Simulation summary

crystal & symmetry & method & result \\
\hline
rhombohedral Ag2Ca(CO3)2 & R-3, No. 148 & r2SCAN meta-GGA & magnetic moment per formula unit 0.00 μB \\
V2O & P21/c & r2SCAN meta-GGA & net moment per formula unit 0.00 μB \\